Calculated properties

PBE activation and segregation energies in a Korhonen-type stress, solute and void model predicts that Cu with 0.072% Sn, 200 nm grains and Σ5(310) boundaries has a log10 of the lifetime in hours of 3.26. PBE activation and segregation energies in a Korhonen-type stress, solute and void model predicts that Cu with 0.1% Zr, 140 nm grains and Σ5(310) boundaries has a log10 of the lifetime in hours of 6.39. PBE activation and segregation energies in a Korhonen-type stress, solute and void model gives polycrystalline Cu containing 0.18% Nb (grain size 200 nm, Σ5(100) twist boundaries) a log10 of the lifetime in hours of 4.35.